Simulation summary

Task: estimate the r2SCAN with HSE06 band edges result for F on O's site in KPO3 [P21/c] (site 4e at 0.27 0.55 0.03, in the growth that favours it most).
Answer: ΔH$_{f}$ (E$_{F}$ = E$_{VBM}$ + E$_{g}$/2) 0.95 eV